Crystal  Space group  Method  Result
monoclinic CaGeS2  P21/m  r2SCAN+rVV10  electron mass (along a) 0.42 m_e; electron mass (along b) 0.44 m_e; electron mass (along c) 11 m_e
NaCd2MnBr8  P2/m  r2SCAN+U+rVV10  electron mass (along b) 5.8 m_e
rhombohedral PrLa3K4S8  R-3m  r2SCAN+rVV10  electron mass (in the ab plane) 0.72 m_e; electron mass (along c) 0.78 m_e
hexagonal Zn4KSbO7  P63mc  DFT-r2SCAN  electron mass (in the ab plane) 0.23 m_e; electron mass (along c) 0.22 m_e
monoclinic CaMnS2O8  C2/m  r2SCAN+U  electron mass (at 15° from [10−1]) 6.6 m_e; electron mass (at 22° from [101]) 7.0 m_e; electron mass (along b) 7.7 m_e
C7H14ClNO2  P21/m  r2SCAN+rVV10  electron mass (along b) 5.1 m_e
tetragonal FeBaBr4  I4122  r2SCAN+U+rVV10  electron mass (in the ab plane) 32 m_e
monoclinic HfBaSe3  C2/c  r2SCAN+rVV10  electron mass (at 21° from [101]) 0.13 m_e; electron mass (along b) 0.19 m_e; electron mass (at 15° from [10−1]) 0.49 m_e
CsPbPS4  Pnma  r2SCAN+rVV10  electron mass (along c) 0.37 m_e; electron mass (along b) 1.0 m_e
monoclinic Rb6SeBr2Cl2  C2/m  r2SCAN+rVV10  electron mass (at 5° from a) 0.51 m_e; electron mass (at 5° from the normal to the ab plane) 0.52 m_e; electron mass (along b) 0.56 m_e
orthorhombic NpSeI  Pmmn  r2SCAN+rVV10  electron mass (along a) 1.5 m_e; electron mass (along b) 2.9 m_e; electron mass (along c) 33 m_e
orthorhombic ordered Cs0.2Rb0.8H  Immm  r2SCAN+rVV10  electron mass (along a) 0.44 m_e; electron mass (along b) 0.51 m_e; electron mass (along c) 3.5 m_e
orthorhombic cobaltous sulfate  Pmn21  r2SCAN+U  electron mass (along c) 24 m_e; electron mass (along a) 31 m_e; electron mass (along b) 48 m_e
monoclinic Pb2GeS4  P21/c  r2SCAN+rVV10  electron mass (at 5° from the normal to the ab plane) 0.40 m_e; electron mass (at 5° from a) 1.2 m_e; electron mass (along b) 1.4 m_e
trigonal TaCoTe2  P3m1  r2SCAN+rVV10  electron mass (in the ab plane) 0.76 m_e; electron mass (along c) 1.7 m_e
orthorhombic WLu2O6  P212121  DFT-r2SCAN  electron mass (along a) 5.8 m_e; electron mass (along b) 39 m_e; electron mass (along c) 39 m_e